Computed values

formula  symmetry  method  result
InGaSe2  P-6m2  PBE+D3(BJ)  volume of the unit cell (8 atoms) 213.8 Å³; volume per atom 26.73 Å³
In$_4$CuBa  Cmcm, #63  r2SCAN  volume of the unit cell (24 atoms) 617.0 Å³
Ga$_2$Pt$_4$ZrSc  P$\bar{6}$m2, #187  r2SCAN  volume of the unit cell (Z = 1) 137.1 Å³; volume per atom 17.14 Å³
In$_4$Rh$_2$Ti$_5$  Pbam, #55  r2SCAN  volume of the unit cell 391.6 Å³; number of formula units Z 2; volume per atom 17.80 Å³
AlCuPtHf  F$\bar{4}$3m, #216  r2SCAN  volume of the unit cell (Z = 4) 249.9 Å³
copper indium telluride (CuInTe$_2$)  Pna2$_1$, #33  r²SCAN+rVV10  volume of the unit cell (16 atoms) 477.0 Å³; volume per atom 29.81 Å³
ThCr2Si2-type Pd$_2$BaAs$_2$  I4/mmm, #139  PET-OMat-S (machine-learned potential)  volume of the unit cell 216.3 Å³; number of atoms in the cell 10
Al$_2$Y$_2$Ca  P4/mbm, #127  r2SCAN  volume of the unit cell (Z = 2) 271.3 Å³; volume per atom 27.13 Å³
Cu$_2$Ba$_2$SO$_3$  Fmmm, #69  PBEsol  volume of the unit cell (32 atoms) 546.1 Å³; volume per atom 17.07 Å³
Au$_3$Co$_2$Hf$_3$  P$\bar{6}$2m, #189  PET-OMat-S (machine-learned potential)  volume of the unit cell 136.3 Å³; number of formula units Z 1
full-Heusler Co$_2$TiGe  -  SevenNet-l3i5 (machine-learned potential)  volume of the unit cell (Z = 4) 199.7 Å³
AlP  P-6m2  PBEsol  volume of the unit cell 32.88 Å³; number of formula units Z 1